Crystal, Symmetry, System, experiment, Method, Result
pyrite-type PdAs2, -, -, -, PET-OMAD-S (machine-learned potential), incompressibility 119 GPa
hexagonal LiYGa4, P-6m2, p-type carriers, -, HSE06 with spin–orbit coupling, maximum power factor divided by relaxation time at room temperature 2.4 ×10¹⁰ W/(m K² s); maximum power factor divided by relaxation time at 600 K 8.7 ×10¹⁰ W/(m K² s); maximum power factor divided by relaxation time at 900 K 16 ×10¹⁰ W/(m K² s)
monoclinic BaSrSn2Se4, P2/m, -, -, r2SCAN+rVV10, E_hull 104 meV atom⁻¹; cohesive energy Ec 4.09 eV/atom; mass per unit volume 5.32 g cm⁻³; formation energy E_f calculated with spin–orbit coupling (SOC) -1.341 eV/atom
tetragonal Mg2Ag5Sn, I4/mmm, -, -, DFT-r2SCAN, first-neighbor distance r(Ag–Ag) 2.93 Å; shortest Ag–Sn bond length 2.93 Å; shortest Mg–Ag bond length 2.93 Å
trigonal Hf3SSe2Te3, P3m1, -, -, HSE06+D3(BJ), DOS within ~0.2 eV of EF 0.131 states/eV per atom
orthorhombic Nb2MoO8, Cmm2, -, -, SCAN, direction-averaged hole mass mh (harmonic mean) 2.393 mₑ
I-42d CuGaSe2(110) on Fd-3m Ge(110), -, -, "the interface of Ge with CuGaSe2: valence band offset 0.62 eV (Ge's edge is the higher, amorphous Ge on fractured CuGaSe2, photoemission)", r2SCAN+rVV10, ΔEv (CuGaSe2 relative to Ge) -0.48 eV
trigonal NaLi5Mo2Te3Se4, P312, -, -, DFT-HSE06, computed bandgap 0.22 eV
ZnIn5O8, F-43m, -, -, "a learned potential, quasi-harmonic to first order, on a structure that the potential relaxed and DFT didn't", axial thermal expansivity (1/c)(dc/dT) at room temperature from an ML potential 6.4 ppm/°C
triclinic C7H8O2S, P-1, -, -, r2SCAN+rVV10, C45 0.3 GPa; C46 0.2 GPa; C56 5.5 GPa
tetragonal Mg4CdSb10, I41, -, -, r2SCAN+rVV10, cell volume per atom 30.8 Å3/atom
monoclinic Ca2Ni2Ge, C2/c, -, -, DFT-r2SCAN, average atomic basin volume of calcium from Bader analysis 14.1 Å^3; average atomic basin volume of nickel from Bader analysis 20.5 Å^3; average atomic basin volume of germanium from Bader analysis 25.0 Å^3